crystal; space group; theory; result
ScZrRuAg; No. 99; GGA-PBEsol; cell volume V (Z = 1) 72.08 Å³
Na2MgSn; Cmcm; GGA-PBE; "cell volume V (Z = 4) 477.9 Å³; volume per atom 29.87 Å³"